With r²SCAN, we obtain for Bi2Y2O7 (space group P2_1) a unit cell volume of 640.2 Å³ and a number of formula units Z of 4.
With r²SCAN, we obtain for Hg6S3SeTe2 (space group P3m1) a unit cell volume (Z = 1) of 355.4 Å³ and a volume per atom of 29.61 Å³.
Calculations on Mn3NaO2F6 (space group P2_1/c) with PBE+U yield a unit cell volume (24 atoms) of 296.6 Å³.
With GGA-PBE, we obtain for Ir2PrB2 (space group Fddd) a unit cell volume of 612.4 Å³ and a number of atoms in the cell of 40.
With r²SCAN+rVV10, we obtain for ZnBaAsF (space group P4/nmm) a unit cell volume (8 atoms) of 168.3 Å³.
Calculations on TaOI2Br (space group C2/m) with r²SCAN+rVV10 yield a unit cell volume (20 atoms) of 584.0 Å³ and a volume per atom of 29.20 Å³.
Calculations on Ni4Fe3Mn3 (space group P4/mmm) with PET-OMat-S (machine-learned potential) yield a unit cell volume (10 atoms) of 111.5 Å³.
Calculations on Sr2SiF8 (space group C2/m) with r²SCAN yield a unit cell volume (22 atoms) of 310.5 Å³.
Calculations on LaHfCoAu (space group Amm2) with GGA-PBEsol yield a unit cell volume of 161.9 Å³ and a number of formula units Z of 2.
Calculations on TaNbS8 (space group P422) with SevenNet-l3i5 (machine-learned potential) yield a unit cell volume of 191.8 Å³, a number of atoms in the cell of 10 and a volume per atom of 19.18 Å³.
Calculations on Pt2ScY (space group P4/mmm) with SCAN+rVV10 yield a unit cell volume of 75.39 Å³, a number of atoms in the cell of 4 and a volume per atom of 18.85 Å³.
With r²SCAN, we obtain for Mg3Ca2Li (space group R-3m) a unit cell volume (hexagonal axes, Z = 3) of 503.6 Å³.